Simulation summary

Mg4VO5 (C2/m), (101) surface, against: CdTe by r2SCAN+rVV10 → surface semilocal ionisation energy 1.97 eV, surface semilocal electron affinity -0.26 eV
Rb2CaHfO4 (P2/c), (10-1) surface by r2SCAN+rVV10 → surface semilocal ionisation energy 3.95 eV, surface semilocal electron affinity -0.22 eV
zinc-blende aluminum phosphide(110) (F-43m, #216) by r2SCAN+rVV10 → surface semilocal ionisation energy 5.95 eV, surface semilocal electron affinity 4.09 eV
Ca3TeO6 (calcium orthotellurate) (P21/c, #14), (101) surface by r2SCAN+rVV10 (remark: about 1.8 eV more on a face of like energy) → surface semilocal ionisation energy 4.93 eV, surface semilocal electron affinity 0.49 eV
Sr3As2S6(11-20) (R3c, #161), against: CdTe by r2SCAN+rVV10 → surface semilocal ionisation energy 5.35 eV, surface semilocal electron affinity 3.01 eV
K2Pb2O3(110) (I213, #199) by r2SCAN+rVV10 → surface semilocal ionisation energy 4.18 eV, surface semilocal electron affinity 2.31 eV